DFT results

Formula	Symmetry	Method	Remark	Result
hafnium selenide (Hf5Se4)	I4/m, tetragonal	DFT-r2SCAN	-	cell volume (18 atoms) 381.4 Å³
GeNb3S6	P63/mcm, hexagonal	DFT-PBE	-	unit cell volume (20 atoms) 401.4 Å³
Mo2GaC	R-3m	DFT-HSE06	-	unit cell volume (hexagonal axes) 160.0 Å³; number of formula units Z 3
hafnium tantalum molybdenum selenide (HfTaMoSe6)	P63/m, hexagonal	r2SCAN+rVV10	-	volume of the conventional unit cell 410.6 Å³; number of formula units Z 2
CdCN2	R-3m, rhombohedral	PET-OMAD-S (machine-learned potential)	-	volume of the conventional unit cell (hexagonal axes) 156.6 Å³; number of atoms in the cell 12
La2CoTiO6	Fm-3m	DFT-PBE	not the ground state	unit cell volume (Z = 4) 486.9 Å³; volume per atom 12.17 Å³
rhodium zinc boride (Rh2ZnB2)	I4/mmm, tetragonal	vdW-DF-C09	-	volume of the conventional unit cell (10 atoms) 108.3 Å³
PtMoO4	P21212	PET-MAD-S 1.6 (machine-learned potential)	-	conventional cell volume (Z = 2) 133.1 Å³
titanium ruthenium germanide (TiRuGe)	P63/mmc, hexagonal	DFT-r2SCAN	-	unit-cell volume (6 atoms) 86.84 Å³; volume per atom 14.47 Å³
tungsten boride (WB4)	P63/mmc, hexagonal	DFT-r2SCAN	-	volume of the unit cell 82.60 Å³; number of atoms in the cell 10
Ba8Ni	I-4m2	DFT-r2SCAN	-	conventional cell volume 2150 Å³; number of atoms in the cell 36
NiMo intermetallic	Pm-3m, cubic	EAM (force field)	-	cell volume (2 atoms) 27.49 Å³
tin silicide (SnSi5)	P3m1, trigonal	GFN1-xTB (tight binding)	-	cell volume V 140.3 Å³; number of formula units Z 1
tin silicide (SnSi7)	Pmm2, orthorhombic	DFT-PBE	-	cell volume V 176.6 Å³; number of formula units Z 1
Cu4Zn	P-6m2	DFT-PBE	-	unit-cell volume (Z = 2) 124.5 Å³; volume per atom 12.45 Å³
Cs2IF	P4/mmm, tetragonal	DFT (LDA)	-	unit cell volume (Z = 1) 170.3 Å³; volume per atom 42.57 Å³